DFT (r2SCAN) predicts that Zn4Rh5Mn [P4/mmm] has a unit cell volume of 133.9 Å³, a number of formula units Z of 1 and a volume per atom of 13.39 Å³. vdW-DF3-opt2 gives ZnSiP2 [P-4m2] a unit-cell volume of 75.89 Å³ and a number of formula units Z of 1. DFT-PBEsol gives PdRaSi [P2_13] a cell volume V (Z = 4) of 303.6 Å³. DFT-PBEsol predicts that Cu3FeC6N6 [P-31m] has a unit-cell volume (Z = 1) of 260.1 Å³ and a volume per atom of 16.26 Å³. PET-OMat-S (machine-learned potential) gives Sn4CGe3 [Amm2] a volume of the unit cell of 420.9 Å³, a number of formula units Z of 2 and a volume per atom of 26.31 Å³. r2SCAN+rVV10 gives (As3S4)(AsF6) [Pbcm] a volume of the conventional unit cell (Z = 4) of 1069 Å³. r2SCAN+rVV10 predicts that LiBO2 [C2/c] has a volume of the conventional unit cell of 270.7 Å³, a number of formula units Z of 8 and a volume per atom of 8.460 Å³. DFT-PBEsol gives Al3GaInY2P7 [Cm] a unit cell volume (28 atoms) of 659.2 Å³ and a volume per atom of 23.54 Å³. DFT-PBEsol predicts that CdZnSSe [Pmc2_1] has a volume of the conventional unit cell of 187.3 Å³, a number of atoms in the cell of 8 and a volume per atom of 23.42 Å³. r2SCAN+rVV10 gives Sn2K2S5 [C2/c] a unit-cell volume (Z = 4) of 939.6 Å³. OFR2 gives Hf2NbB6 [P6/mmm] a volume of the unit cell of 86.39 Å³ and a number of atoms in the cell of 9. PET-OMat-S+D3(BJ) (machine-learned potential) predicts that HfZr2PtSe8 [C2/m] has a volume of the unit cell of 1124 Å³, a number of atoms in the cell of 48 and a volume per atom of 23.42 Å³. DFT-PBEsol predicts that In2MgGeN4 [I-42m] has a volume of the conventional unit cell of 217.0 Å³ and a number of formula units Z of 2. r2SCAN+U predicts that V17Ti7O56 [P-1] has a volume of the conventional unit cell of 1237 Å³ and a number of formula units Z of 1. DFT (r2SCAN) gives HfMg2Li2TeSe4 [C2/m] a unit cell volume (Z = 2) of 436.2 Å³. DFT (r2SCAN) gives RhPtSbO6 [P-31c] a volume of the unit cell (18 atoms) of 196.7 Å³ and a volume per atom of 10.93 Å³.